Q: What does r²SCAN give for the 119Sn nuclear gamma resonance (NGR) spectrum of Sr4Sn5Ge2 (#10)?
A: The mean isomer shift δ with respect to CaSnO3 or SnO2 is 2.31 mm/s.

Q: What does r²SCAN give for the 119Sn nuclear gamma resonance (NGR) spectrum of Mg5Sn6 (#12)?
A: The mean isomer shift δ with respect to CaSnO3 or SnO2 is 2.44 mm/s.

Q: What does r²SCAN give for the 119Sn nuclear gamma resonance (NGR) spectrum of Zr20Sn13 (#10)?
A: The mean isomer shift δ with respect to CaSnO3 or SnO2 is 1.70 mm/s.

Q: What does r²SCAN give for the 119Sn Mössbauer spectrum of SnO (P212121)?
A: The mean isomer shift δ with respect to CaSnO3 or SnO2 is 2.63 mm/s.